| crystal | symmetry | case | functional | remark | result |
|---|---|---|---|---|---|
| tribarium tungstate | #2 | - | r2SCAN | - | stiffness coefficient c$_{24}$ 5.6 GPa; stiffness coefficient c$_{25}$ -7.6 GPa; stiffness coefficient c$_{26}$ -12.5 GPa; stiffness coefficient c$_{34}$ 3.6 GPa; stiffness coefficient c$_{35}$ 5.1 GPa; stiffness coefficient c$_{36}$ -10.5 GPa |
| Tl$_{3}$B$_{3}$S$_{10}$ | #2 | (101)-oriented surface, Tl termination above 2 Tl | r2SCAN | - | calculated forbidden gap width at the crystal surface 2.15 eV |
| Hf$_{2}$Te | #12 | - | r2SCAN | - | Fermi-level density of states g(E$_{F}$) in the presence of SOC 0.60 per eV per atom |
| Pd$_{2}$CuSn | #123 | - | LDA | - | Debye temperature (elastic) 310.9 K |
| Nb$_{5}$Ru$_{6}$Ge | #71 | - | r2SCAN | - | formation energy -0.33 eV atom⁻¹ |
| FeB4 | P63/mmc | - | r2SCAN | - | shortest B–B bond length 1.69 Å; shortest Fe–B distance 2.07 Å |
| Ga$_{2}$Se$_{2}$Te | #160 | cell parameters taken from Sb$_{2}$Se$_{2}$Te | rVV10 | - | lowest zone-center optical phonon frequency (negative if imaginary) -125.0 1/cm |
| AgBiNiTeO6 | Pc | - | r²SCANh | - | volume 12.1 Å³ per atom |
| Y$_{2}$RhSi$_{2}$ | #127 | - | r2SCAN | - | g(E$_{F}$) 0.47 per eV per atom |
| S-Se-Ge-As glass (25 at.% Se, 24 at.% Ge and 22 at.% As, balance S) | - | - | r²SCAN+rVV10 | a learned potential made the glass | mass per unit volume 3.782 g/cm3; Young's modulus of elasticity 20.347 GPa; average number of nearest neighbors per atom 2.690; average bond length 2.351 Å; per-atom formation energy -0.150 eV atom⁻¹ |
| BiInTe | #62 | - | r²SCAN+rVV10 | - | crystal density 7.20 g/cm3; E$_{hull}$ (compound itself excluded from the hull) -13 meV per atom; cohesive energy 2.85 eV atom⁻¹ |
| CsNa$_{2}$InBr$_{6}$ | #146 | - | r²SCAN+rVV10 shifted to the HSE06 gap | - | n$_{o}$(589 nm) 1.83; refractive index n in the crystallographic c direction at λ = 589 nm 1.84 |